Simulation summary

Q: What does r²SCAN give for Li12Hf5Ni2Cu25 (space group Amm2)?
A: The density is 6.87 g/cm³, the energy above competing phases is 46 meV/atom, the cohesive energy is 3.65 eV/atom and the states at Fermi level is 0.39 per eV per atom.

Q: What does r²SCAN give for Sc<sub>4</sub>NiZn<sub>3</sub>Ag<sub>8</sub>F<sub>28</sub> (space group P-1)?
A: The density is 5.01 g/cm³, the energy above competing phases is 11 meV/atom and the cohesive energy is 4.30 eV/atom.

Task: estimate the r²SCAN result for InMnMgS<sub>4</sub> (space group Imma) (remark: elastically unstable).
Answer: density 3.64 g/cm³

Task: estimate the r²SCAN result for Al2RuO5 (space group Pnna).
Answer: density 5.19 g/cm³, energy above competing phases 173 meV/atom, cohesive energy 5.80 eV/atom and states at Fermi level 0.11 per eV per atom

Task: estimate the r²SCAN result for Hf4PdC3 (space group P63/mmc).
Answer: density 12.63 g/cm³, energy above competing phases 50 meV/atom, cohesive energy 7.55 eV/atom and states at Fermi level 0.37 per eV per atom

Task: estimate the r2SCAN+rVV10 result for amorphous Al37Y30Si25La8 oxide (remark: a learned potential made the glass).
Answer: density 3.968 g/cm³, Young's modulus 101.926 GPa, mean coordination of the cations 5.179, mean bond length 2.048 Å and formation energy -3.405 eV/atom

Task: estimate the r²SCAN result for Al<sub>2</sub>Au<sub>5</sub>Sr (space group Immm).
Answer: density 11.5 g/cm³

Q: What does r²SCAN give for Mn2CoNiGe2 (space group P21/m)?
A: The density is 7.76 g/cm³, the energy above competing phases is 20 meV/atom, the cohesive energy is 4.20 eV/atom and the states at Fermi level is 0.36 per eV per atom.

Q: What does optB86b-vdW give for KSi<sub>2</sub> (space group P-3m1)?
A: The density is 2.09 g/cm³, the energy above competing phases is 72 meV/atom and the states at Fermi level is 0.37 per eV per atom.

Q: What does r2SCAN+rVV10 give for ZnSrO<sub>2</sub> (space group Pnma)?
A: The density is 5.66 g/cm³, the energy above competing phases is -14 meV/atom and the cohesive energy is 4.71 eV/atom.

Task: estimate the r²SCAN result for Fe<sub>4</sub>BaO<sub>7</sub> (space group P6<sub>3</sub>/m).
Answer: density 4.99 g/cm³ and cohesive energy 5.36 eV/atom

Q: What does r²SCAN give for RuCo<sub>3</sub>Y<sub>2</sub> (space group R-3m) (spin polarisation off)?
A: The density is 8.18 g/cm³, the cohesive energy is 4.81 eV/atom and the states at Fermi level is 1.204 per eV per atom.

Task: estimate the r2SCAN+rVV10 result for amorphous Ge<sub>12</sub>As<sub>31</sub>Sb<sub>9</sub>Se<sub>48</sub> (at.%) (remark: a learned potential made the glass).
Answer: density 4.604 g/cm³, Young's modulus 17.286 GPa, mean coordination 2.650, mean bond length 2.473 Å and formation energy -0.078 eV/atom

Q: What does r2SCAN+rVV10 give for amorphous SnO<sub>2</sub>–SiO<sub>2</sub> (77 mol% SnO<sub>2</sub>, 23 mol% SiO<sub>2</sub>) (remark: a learned potential made the glass)?
A: The density is 5.482 g/cm³, the Young's modulus is 102.780 GPa, the mean coordination of the cations is 5.384, the mean bond length is 1.989 Å and the formation energy is -1.963 eV/atom.

Task: estimate the r2SCAN+U result for VFeO<sub>4</sub> (space group I4<sub>1</sub>md).
Answer: density 4.69 g/cm³ and energy above competing phases 88 meV/atom
Measurements on VFeO4 (P-1) find a density of 3.6 g/cm³.

Task: estimate the r²SCAN result for Zn<sub>3</sub>Ag<sub>4</sub>Mg<sub>2</sub> (space group C2/m).
Answer: density 7.53 g/cm³

Task: estimate the a learned potential result for amorphous SiO<sub>2</sub>–Sc<sub>2</sub>O<sub>3</sub>–Y<sub>2</sub>O<sub>3</sub>–Al<sub>2</sub>O<sub>3</sub> (52.9 mol% SiO<sub>2</sub>, 19.9 mol% Sc<sub>2</sub>O<sub>3</sub>, 14.7 mol% Y<sub>2</sub>O<sub>3</sub>, 12.5 mol% Al<sub>2</sub>O<sub>3</sub>).
Answer: density 3.424 g/cm³, number density 77.298 atoms/nm³ and mean coordination of the cations 5.105

Task: estimate the r2SCAN+rVV10 result for Co2GaTaS6 (space group P3m1).
Answer: density 5.47 g/cm³, energy above competing phases 54 meV/atom, cohesive energy 4.75 eV/atom and states at Fermi level 0.21 per eV per atom

Q: What does r2SCAN+rVV10 give for amorphous Si<sub>0.66</sub>Al<sub>0.26</sub>La<sub>0.08</sub>O<sub>0.63</sub>N<sub>0.8</sub> (remark: a learned potential made the glass)?
A: The density is 3.312 g/cm³, the Young's modulus is 160.107 GPa, the mean coordination of the cations is 4.304, the mean bond length is 1.861 Å and the formation energy is -1.996 eV/atom.

Task: estimate the r²SCAN result for Li16Cu5Al11 (space group F-43m).
Answer: density 2.62 g/cm³, energy above competing phases 11 meV/atom, cohesive energy 2.84 eV/atom and states at Fermi level 0.23 per eV per atom

Q: What does HSE06 give for NbK<sub>3</sub>O<sub>2</sub>SeS (space group Cmc2<sub>1</sub>)?
A: The density is 2.518 g/cm³, the mean distance to the nearest neighbour is 2.314 Å, the lattice constant a is 9.478 Å, the lattice constant b is 10.49 Å and the lattice constant c is 9.374 Å.

Task: estimate the r²SCAN result for TiGeSi<sub>2</sub>O<sub>8</sub> (space group Immm).
Answer: density 4.781 g/cm³, mean distance to the nearest neighbour 1.811 Å, lattice constant a 5.583 Å, lattice constant b 6.119 Å, lattice constant c 6.195 Å and mean distance from Ge to its 6 nearest neighbours 1.891 Å

Q: What does r2SCAN+rVV10 give for amorphous SiO<sub>2</sub>–CaO–P<sub>2</sub>O<sub>5</sub> (73.9 mol% SiO<sub>2</sub>, 17.4 mol% CaO, 8.7 mol% P<sub>2</sub>O<sub>5</sub>) (remark: a learned potential made the glass)?
A: The density is 2.359 g/cm³, the Young's modulus is 56.260 GPa, the mean coordination of the cations is 4.296, the mean bond length is 1.766 Å and the formation energy is -2.917 eV/atom.

Q: What does r2SCAN+rVV10 give for Ge<sub>3</sub>SbTe<sub>2</sub> (space group P-3m1)?
A: The density is 6.59 g/cm³, the energy above competing phases is 136 meV/atom, the cohesive energy is 3.25 eV/atom and the states at Fermi level is 0.49 per eV per atom.